First-principles data

1. Ca2CoIrO6 in #14: r²SCAN+U effective mass mn* for electrons 17° away from the c axis 6.7 m₀, b-axis electron effective mass 12 m₀, effective mass of conduction electrons along a direction inclined 17° to the reciprocal lattice vector a* 15 m₀
2. CoGa2 in Cmcm, (001) surface, 12.1 Å film: DFT (LDA) E_vac − EF 4.5 eV